| Compound | Symmetry | Functional | Thermal pressure at 300 K (a) [MPa/K] | Thermal pressure at 300 K (b) [MPa/K] | Thermal pressure at 300 K (c) [MPa/K] |
|---|---|---|---|---|---|
| WSeS | P-6m2 | r²SCAN+rVV10 | 1.8 | 1.8 | 0.58 |
| ordered Mg0.5Zn0.5SnAs2 | I-4 | r²SCAN+rVV10 | 0.91 | 0.91 | 0.90 |
| TaFeSi | Pnma | r2SCAN | 4.3 | 4.8 | 3.2 |
| AgScP2S6 | P-31c | r²SCAN+rVV10 | 1.9 | 1.9 | 0.91 |
| loellingite FeAs2 | - | r2SCAN | 3.9 | 3.7 | 2.9 |
| Ta3B4 | Immm | r2SCAN | 4.2 | 5.1 | 4.9 |